Computed values

BaAg(CO$_{3}$)$_{2}$ (C2/c) by DFT (r2SCAN) → field gradient Vzz (Ag) -6.23 ×10²¹ V/m², field gradient's asymmetry (Ag) 0.02, field gradient Vzz (Ba) -8.86 ×10²¹ V/m², field gradient's asymmetry (Ba) 0.96, quadrupole coupling size (Ba) 50.6 MHz, highest NQR line (Ba) 28.9 MHz
C$_{3}$H$_{10}$N$_{9}$NaO$_{5}$ (Pc) by r2SCAN+rVV10 → field gradient Vzz (Na) 1.16 ×10²¹ V/m², field gradient's asymmetry (Na) 0.48, quadrupole coupling size (Na) 2.91 MHz, highest NQR line (Na) 1.51 MHz
CaCo2Si (R-3m) by DFT (r2SCAN) → field gradient Vzz (Ca) -4.76 ×10²¹ V/m², field gradient's asymmetry (Ca) 0.00, quadrupole coupling size (Ca) 4.70 MHz, highest NQR line (Ca) 1.01 MHz, field gradient Vzz (Co) 4.37 ×10²¹ V/m², field gradient's asymmetry (Co) 0.00
Hf$_{2}$PdSi$_{2}$ (Immm) by DFT (r2SCAN) → field gradient Vzz (Hf) -6.47 ×10²¹ V/m², field gradient's asymmetry (Hf) 0.02, quadrupole coupling size (Hf) 527 MHz, highest NQR line (Hf) 113 MHz, field gradient Vzz (Pd) -5.53 ×10²¹ V/m², field gradient's asymmetry (Pd) 0.29